Au5Zn7 (space group C2/m) was studied in DFT (r2SCAN), where its unit cell volume (24 atoms) equals 397.0 Å³. Within DFT (r2SCAN), K3Ag3Bi2 (space group R-3m) is found to have a unit cell volume (hexagonal axes) of 770.7 Å³ and a number of formula units Z of 3. intermetallic V6Nb (space group R-3) was studied in DFT (r2SCAN), where its unit cell volume (hexagonal axes, Z = 3) equals 293.4 Å³. Within DFT (r2SCAN), HfZrTi2N4 (space group Cmmm) is found to have a unit cell volume (16 atoms) of 172.8 Å³. S4Sc2Zn thiospinel was studied in optB86b-vdW, where its unit cell volume equals 1146 Å³ and its number of atoms in the cell equals 56. Within DFT (r2SCAN), intermetallic K9Pb (space group R-3) is found to have a unit cell volume (hexagonal axes, 30 atoms) of 2061 Å³ and a volume per atom of 68.70 Å³. Ge4Se3Te (space group Pm-3m) was studied in r²SCAN+rVV10, where its unit cell volume equals 183.5 Å³, its number of formula units Z equals 1 and its volume per atom equals 22.93 Å³. Within DFT-PBEsol, intermetallic V4Co5RhPt2 (space group Cm) (remark: doubtful: it relaxed to a cell whose proportions differ from the given one's by over 8%) is found to have a unit cell volume of 286.9 Å³ and a number of atoms in the cell of 24. BiLaO6SrZr (space group R3) was studied in DFT (r2SCAN), where its unit cell volume (hexagonal axes, 30 atoms) equals 478.9 Å³. Within PET-MAD-S 1.6 (machine-learned potential), Hg4ZnS2Te3 (space group R3m) is found to have a unit cell volume (hexagonal axes) of 906.2 Å³ and a number of formula units Z of 3. Within DFT (r2SCAN), PdGe (space group I-4m2) is found to have a unit cell volume (4 atoms) of 67.99 Å³ and a volume per atom of 17.00 Å³. Within DFT (r2SCAN), the zirconium tungsten nitride ZrWN (space group P4/nmm) is found to have a unit cell volume (Z = 2) of 86.88 Å³.